DFT results

rev-vdW-DF2 predicts that Tl2SnTe3 [C2/m] has a unit cell volume of 852.8 Å³ and a number of atoms in the cell of 24. PBEsol predicts that Pb2HfTiO6 [P4/mmm] has a unit cell volume of 130.0 Å³ and a number of formula units Z of 1. r2SCAN predicts that LiSrAs [P4/nmm] has a unit cell volume (6 atoms) of 140.1 Å³ and a volume per atom of 23.34 Å³. PBE gives PTO [R3m, rhombohedral] a unit cell volume (hexagonal axes) of 193.9 Å³ and a number of formula units Z of 3. PBEsol gives Ba2CoO8Sr2Ti [Amm2, orthorhombic] a unit cell volume (Z = 2) of 381.2 Å³ and a volume per atom of 13.61 Å³. PET-OMat-S (machine-learned potential) gives CrGaRuV [F-43m, cubic] a unit cell volume (16 atoms) of 216.6 Å³. r2SCAN+rVV10 gives C5H9EuN2O8 [C222_1, orthorhombic] a unit cell volume (Z = 4) of 1062 Å³. r2SCAN gives rocksalt rubidium fluoride [Fm-3m, cubic] a unit cell volume of 179.0 Å³ and a number of formula units Z of 4. PBE predicts that AgF4Lu [R-3m, rhombohedral] (remark: doubtful) has a unit cell volume (hexagonal axes) of 269.6 Å³ and a number of atoms in the cell of 18. SCAN+rVV10 gives PbHgS2 [Amm2] a unit cell volume (Z = 2) of 194.3 Å³. PBEsol predicts that rhombohedral GeSe [R3m] has a unit cell volume (hexagonal axes) of 130.7 Å³, a number of atoms in the cell of 6 and a volume per atom of 21.78 Å³. r2SCAN+rVV10 gives Sr2CuSi [R3m] a unit cell volume (hexagonal axes) of 376.1 Å³ and a number of formula units Z of 3. PET-OMat-S (machine-learned potential) predicts that PtSiTi [F-43m, cubic] has a unit cell volume of 204.9 Å³, a number of formula units Z of 4 and a volume per atom of 17.08 Å³. r2SCAN gives AsGaN4Sb4 [I-4m2, tetragonal] a unit cell volume of 369.9 Å³ and a number of formula units Z of 2. r2SCAN gives magnesium boron nitride [P4/mmm, tetragonal] a unit cell volume of 74.62 Å³ and a number of formula units Z of 1. r2SCAN predicts that BaCaLi4N6Si2Sr [C2, monoclinic] has a unit cell volume (30 atoms) of 364.5 Å³ and a volume per atom of 12.15 Å³.